DFT results

[PET-OMat-S+D3(BJ) (machine-learned potential)] B1 rubidium chloride: volume of the unit cell = 286.0 Å³, number of atoms in the cell = 8, volume per atom = 35.75 Å³
[r²SCAN] TiCuCoAl in No. 216 (remark: doubtful: a missing or small moment may come from starting with too little spin, or none): unit cell volume (Z = 4) = 203.2 Å³
[BLYP] A15 V3Si in Pm-3n: unit cell volume = 107.4 Å³, number of atoms in the cell = 8
[r²SCAN] Rb₂MgH₄ in No. 62: unit-cell volume (Z = 4) = 572.9 Å³, volume per atom = 20.46 Å³